First-principles data

According to r2SCAN+rVV10, monoclinic MgCd₂Te₃ (space group No. 9) has a unit cell volume (Z = 4) of 820.3 Å³. According to PBE+U, TiO2 (space group Fd-3m) has a unit cell volume (Z = 8) of 613.1 Å³. According to MACE-MPA-0 (machine-learned potential), monoclinic ordered Ge₀.₅Si₀.₅O₂ (space group No. 9) has a unit cell volume (24 atoms) of 396.6 Å³ and a volume per atom of 16.52 Å³. At the DFT (r2SCAN) level, orthorhombic VRh₅ (space group No. 65) shows a unit cell volume of 162.5 Å³ and a number of formula units Z of 2. At the SevenNet-l3i5 (machine-learned potential) level, monoclinic ordered ScAl₀.₅Ga₀.₅O₃ (space group No. 8) shows a unit cell volume of 226.1 Å³ and a number of atoms in the cell of 20. At the DFT-PBEsol level, HfZr4Cu (space group P4/mmm) shows a unit cell volume of 121.7 Å³ and a number of formula units Z of 1. According to DFT-PBE, MnAlSi (space group P4/nmm) has a unit cell volume (Z = 2) of 73.44 Å³. At the hybrid DFT (HSE06) level, stillwellite-type NdSiBO₅ (space group No. 144) shows a unit cell volume (Z = 3) of 267.1 Å³. At the DFT (r2SCAN) level, tetragonal MnCoAl₅ (space group No. 123) shows a unit cell volume (Z = 1) of 103.1 Å³ and a volume per atom of 14.73 Å³. According to DFT-PBEsol, trigonal InGa₃Al₂N₆ (space group No. 156) has a unit cell volume (12 atoms) of 140.5 Å³ and a volume per atom of 11.71 Å³. According to PET-OMAD-S (machine-learned potential), rocksalt ZnTe has a unit cell volume (8 atoms) of 181.4 Å³ and a volume per atom of 22.67 Å³. According to hybrid DFT (HSE06), BaIr2Ga5 (space group Immm) has a unit cell volume (16 atoms) of 331.0 Å³ and a volume per atom of 20.69 Å³. At the DFT (r2SCAN) level, LiRhO2 (space group Fd-3m) shows a unit cell volume of 609.9 Å³ and a number of formula units Z of 16. At the MS0 level, hexagonal HfCuZn (space group No. 187) shows a unit cell volume (Z = 1) of 45.57 Å³. At the AM05 level, triclinic NaS (space group No. 2) shows a unit cell volume of 101.1 Å³, a number of atoms in the cell of 4 and a volume per atom of 25.27 Å³. At the DFT-PBEsol level, cubic TiNbZn₄ (space group No. 216) shows a unit cell volume of 346.7 Å³ and a number of formula units Z of 4. According to WC, tetragonal Sn₃SeTe₂ (space group No. 139) has a unit cell volume (Z = 2) of 353.1 Å³ and a volume per atom of 29.42 Å³. At the DFT (r2SCAN) level, Cu2SiO3 (space group Cmc21) shows a unit cell volume (24 atoms) of 286.3 Å³ and a volume per atom of 11.93 Å³. According to DFT (LDA), rocksalt KI has a unit cell volume (8 atoms) of 316.3 Å³ and a volume per atom of 39.54 Å³. At the DFT (r2SCAN) level, tetragonal BaCu₂P₂ (space group No. 139) shows a unit cell volume (Z = 2) of 192.5 Å³. At the optB88-vdW level, orthorhombic RbNaH₂ (space group No. 38) (remark: doubtful: the cell isn't fully relaxed) shows a unit cell volume of 457.2 Å³, a number of formula units Z of 6 and a volume per atom of 19.05 Å³. At the DFT-PBE level, orthorhombic HfIr (space group No. 63) shows a unit cell volume (Z = 4) of 144.7 Å³. According to PET-OMAD-S (machine-learned potential), In6GaAlN8 (space group Pm) has a unit cell volume (16 atoms) of 229.7 Å³. At the DFT-PBEsol level, tetragonal Pd₂AuCu (space group No. 123) shows a unit cell volume of 57.76 Å³ and a number of atoms in the cell of 4.